With LAK, we obtain for Pt3SiGe in Cmcm (remark: doubtful: it includes the strain energy of another functional's geometry) a formation energy referenced to the Cmcm phases of Pt3Ge2 and Pt3Si2 of -12.82 meV per atom.